When matlockite-type BaFI is calculated with DFT-PBEsol, the cell volume is 168.0 Å³ and the number of formula units Z is 2.
We ran r2SCAN+U+rVV10 on Ni2O(OH)2 (R-3m) and found that its cell volume (hexagonal axes) is 166.3 Å³, its number of formula units Z is 3 and its volume per atom is 7.920 Å³.
When hexagonal YMgPd (P-62m) is calculated with DFT (r2SCAN), the cell volume (Z = 3) is 194.7 Å³.
When cubic ZnIn2Te4 (Fd-3m) is calculated with SevenNet-l3i5 (machine-learned potential), the cell volume (Z = 8) is 1817 Å³.
We ran DFT-PBEsol on cubic ordered Rb0.75Li0.25I (Pm-3m) and found that its cell volume (8 atoms) is 356.2 Å³ and its volume per atom is 44.53 Å³.
We ran MACE-MPA-0 (machine-learned potential) on monoclinic TaV5C4 (C2/m) and found that its cell volume (20 atoms) is 216.8 Å³.
When rhombohedral KTlInTiCl6 (R3) is calculated with vdW-DF, the cell volume (hexagonal axes) is 926.6 Å³ and the number of atoms in the cell is 30.
We ran rev-vdW-DF2 on monoclinic WMoO6 (Pm) and found that its cell volume is 101.8 Å³ and its number of formula units Z is 1.
When trigonal Cs2Pa6As9 (P-31m) is calculated with DFT-PBE, the cell volume is 541.1 Å³, the number of formula units Z is 1 and the volume per atom is 31.83 Å³.
We ran GFN1-xTB (tight binding) on trigonal In2Ga5AlAs8 (P3m1) and found that its cell volume is 386.8 Å³ and its number of formula units Z is 1.
When orthorhombic PbTiO3 (Amm2) is calculated with WC, the cell volume (Z = 2) is 123.6 Å³ and the volume per atom is 12.36 Å³.
We ran DFT-PBEsol on cubic Na3Sb and found that its cell volume is 412.8 Å³ and its number of atoms in the cell is 16.